Computed values

Formula  Space group  Method  Remark  Result
CuNbO3  C2/m  HSE  -  net moment 0.00 μB per formula unit
PrSmThAl4  Imm2  r²SCAN  4f moments left out  total magnetic moment 1.27 μB/formula unit
Eu7Au3  P6_3mc  r²SCAN  -  total spin moment 52.17 μB per formula unit
W3Re  Pm-3n  r²SCAN  -  net magnetic moment 0.00 μB/formula unit
Nb4B  P4/nbm  r²SCAN  -  net magnetic moment 0.00 μB per formula unit
RbCaCeCl6  P-31c  r2SCAN+U  -  net magnetic moment per formula unit 1.00 μB
Ca2AcSbO6  Pc  r²SCAN  -  net magnetic moment 0.00 μB per formula unit
scandium antimonide (ScSb)  F-43m  r2SCAN+rVV10  -  total magnetic moment 0.00 μB per formula unit